cubic CsFeO2 by DFT-r2SCAN (remark: not the ground state) -> unit cell volume 636.6 Å³, number of atoms in the cell 32, volume per atom 19.89 Å³
HfZr3Au2 (P4mm) by DFT-PBEsol -> volume of the unit cell 122.0 Å³, number of formula units Z 1, volume per atom 20.33 Å³
Cr2Ta2C3 (C2/m) by DFT-HSE06 -> conventional cell volume (Z = 2) 149.2 Å³
hexagonal close-packed ruthenium metal by DFT-PBEsol -> volume of the unit cell (2 atoms) 26.63 Å³
Lu3NbO7 (Cmcm) by MACE-MPA-0+D3(BJ) (machine-learned potential) -> volume of the unit cell (44 atoms) 549.0 Å³
MgCo3O4 (Amm2) by MACE-MPA-0 (machine-learned potential) (remark: not the ground state) -> cell volume (16 atoms) 204.8 Å³, volume per atom 12.80 Å³
InB3N4 (Amm2) by GFN1-xTB (tight binding) (remark: doubtful: it relaxed to a cell whose proportions differ from the given one's by over 8%) -> cell volume V 190.8 Å³, number of atoms in the cell 16
Sc3Hf3TiN8 (R-3m) by DFT-r2SCAN -> unit cell volume (hexagonal axes, Z = 3) 531.9 Å³, volume per atom 11.82 Å³
Ba5Te4I4Cl2 (P4/n) by r²SCAN+rVV10 -> unit cell volume 1133 Å³, number of atoms in the cell 30
Zn2SSe (P-4m2) by PET-OMat-S (machine-learned potential) -> unit cell volume 87.48 Å³, number of formula units Z 1, volume per atom 21.87 Å³
AuIn2 (I4/mcm) by DFT-PBEsol -> conventional cell volume 259.9 Å³, number of atoms in the cell 12
Rb3TlCe2Se6 (C2/m) by r²SCAN+rVV10 -> unit cell volume (Z = 2) 781.7 Å³
AgScSe2 (P-3m1) by DFT-r2SCAN -> conventional cell volume (Z = 1) 87.12 Å³
Mg2YNi2 (I4/mmm) by HISS -> cell volume V (10 atoms) 182.1 Å³
C11H12ClO4P (P-1) by r²SCAN+rVV10 -> unit cell volume 565.5 Å³, number of formula units Z 2, volume per atom 9.750 Å³
C14H15NO2S2 (P2_1) by r²SCAN+rVV10 -> cell volume (Z = 2) 684.8 Å³